{"compound": "BaSrRhO3", "space_group": "C2/m, #12", "method": "DFT-r2SCAN", "energy above hull (E_hull) [meV atom⁻¹]": 29, "crystal binding energy relative to isolated atoms [eV per atom]": 5.21, "DOS at EF [per eV per atom]": 0.16, "unrenormalised electronic heat capacity coefficient [mJ/(mol K²)]": 2.22, "D_calc [g/cm3]": 6.44}
{"compound": "Sr6Sn2Ge", "space_group": "P-62m, #189", "method": "DFT-r2SCAN", "energy above hull (E_hull) [meV atom⁻¹]": 39, "crystal binding energy relative to isolated atoms [eV per atom]": 3.03, "DOS at EF [per eV per atom]": 0.015, "unrenormalised electronic heat capacity coefficient [mJ/(mol K²)]": 0.27, "D_calc [g/cm3]": 4.18, "formation energy per atom including spin-orbit coupling [eV per atom]": -0.681}
{"compound": "YCuSi", "space_group": "P-6m2, #187", "method": "DFT-r2SCAN", "energy above hull (E_hull) [meV atom⁻¹]": 24, "crystal binding energy relative to isolated atoms [eV per atom]": 4.94, "DOS at EF [per eV per atom]": 0.51, "unrenormalised electronic heat capacity coefficient [mJ/(mol K²)]": 3.57, "D_calc [g/cm3]": 5.31}
{"compound": "Ba2RhIrGa6", "space_group": "C2/m, #12", "method": "DFT-r2SCAN", "energy above hull (E_hull) [meV atom⁻¹]": 15, "crystal binding energy relative to isolated atoms [eV per atom]": 3.97, "DOS at EF [per eV per atom]": 0.28, "unrenormalised electronic heat capacity coefficient [mJ/(mol K²)]": 6.6, "D_calc [g/cm3]": 7.41, "formation energy per atom including spin-orbit coupling [eV per atom]": -0.602}
{"compound": "ScFe2In", "space_group": "Pmma, #51", "method": "DFT-r2SCAN", "energy above hull (E_hull) [meV atom⁻¹]": 78, "crystal binding energy relative to isolated atoms [eV per atom]": 4.14, "DOS at EF [per eV per atom]": 0.62, "unrenormalised electronic heat capacity coefficient [mJ/(mol K²)]": 5.84, "D_calc [g/cm3]": 6.58}
{"compound": "Au6GaBi", "space_group": "P4/mmm, #123", "method": "DFT-r2SCAN", "energy above hull (E_hull) [meV atom⁻¹]": 46, "crystal binding energy relative to isolated atoms [eV per atom]": 3.22, "DOS at EF [per eV per atom]": 0.33, "unrenormalised electronic heat capacity coefficient [mJ/(mol K²)]": 6.24, "D_calc [g/cm3]": 14.95, "formation energy per atom including spin-orbit coupling [eV per atom]": -0.007}
{"compound": "Ca2ZnSn3", "space_group": "P6_3/mmc, #194", "method": "DFT-r2SCAN", "energy above hull (E_hull) [meV atom⁻¹]": 32, "crystal binding energy relative to isolated atoms [eV per atom]": 3.11, "DOS at EF [per eV per atom]": 0.10, "unrenormalised electronic heat capacity coefficient [mJ/(mol K²)]": 1.44, "D_calc [g/cm3]": 5.03, "formation energy per atom including spin-orbit coupling [eV per atom]": -0.539}
{"compound": "Ti6PdAl3", "space_group": "P2_1/m, #11", "method": "DFT-r2SCAN", "energy above hull (E_hull) [meV atom⁻¹]": 44, "crystal binding energy relative to isolated atoms [eV per atom]": 4.68, "DOS at EF [per eV per atom]": 0.62, "unrenormalised electronic heat capacity coefficient [mJ/(mol K²)]": 14.6, "D_calc [g/cm3]": 4.85}
{"compound": "La2Ru3Ga5", "space_group": "Ibam, #72", "method": "DFT-r2SCAN", "energy above hull (E_hull) [meV atom⁻¹]": 33, "crystal binding energy relative to isolated atoms [eV per atom]": 4.64, "DOS at EF [per eV per atom]": 0.57, "unrenormalised electronic heat capacity coefficient [mJ/(mol K²)]": 13.3, "D_calc [g/cm3]": 8.16}
{"compound": "La2YRh4Sb3", "space_group": "P-4m2, #115", "method": "DFT-r2SCAN", "energy above hull (E_hull) [meV atom⁻¹]": 29, "crystal binding energy relative to isolated atoms [eV per atom]": 5.12, "DOS at EF [per eV per atom]": 0.61, "unrenormalised electronic heat capacity coefficient [mJ/(mol K²)]": 14.4, "D_calc [g/cm3]": 8.50, "formation energy per atom including spin-orbit coupling [eV per atom]": -0.982}
{"compound": "Mn2FeInC", "space_group": "P4/mmm, #123", "method": "DFT-r2SCAN", "energy above hull (E_hull) [meV atom⁻¹]": 27, "crystal binding energy relative to isolated atoms [eV per atom]": 4.27, "DOS at EF [per eV per atom]": 0.22, "unrenormalised electronic heat capacity coefficient [mJ/(mol K²)]": 2.55, "D_calc [g/cm3]": 7.43}
{"compound": "ordered Hf2Te2.5S0.5", "space_group": "C2/m, #12", "method": "r2SCAN+rVV10", "energy above hull (E_hull) [meV atom⁻¹]": 71, "crystal binding energy relative to isolated atoms [eV per atom]": 5.27, "DOS at EF [per eV per atom]": 0.28, "unrenormalised electronic heat capacity coefficient [mJ/(mol K²)]": 3.30, "D_calc [g/cm3]": 8.98, "formation energy per atom including spin-orbit coupling [eV per atom]": -1.026}